Simulation summary

According to r2SCAN, the (Mg_Ga + Cd_Ga) complex in alpha-GaN has a lowest energy found relative to the nearest pair (charge -2, 4.5 Å apart) of -0.21 eV.